First-principles data

## orthorhombic ordered Sn₀.₅Si₀.₅O₂ [Cmmm, orthorhombic]
DFT-PBEsol results
conventional cell volume (12 atoms): 119.1 Å³

## KC [Immm]
PET-OMAD-S (machine-learned potential) results
conventional cell volume: 203.6 Å³
number of atoms in the cell: 8